At the vdW-DF3-opt2 level, TlF [P4/nmm] (at 1 GPa) shows a softest optical mode frequency at q = 0 (negative if unstable) of 39.30 cm^-1.